formula, space group, theory, result
rhombohedral ordered Mg₀.₅Hg₀.₅Se₀.₅S₀.₅, #160, DFT-r2SCAN, average high-frequency dielectric constant ε_∞ 6.60; ⟨ε_static⟩ 12.3; average polar optical phonon energy ħω_po 23 meV; average phonon energy 21 meV
Ba4ZrTi3O12, R-3m, DFT-r2SCAN, average high-frequency dielectric constant ε_∞ 4.75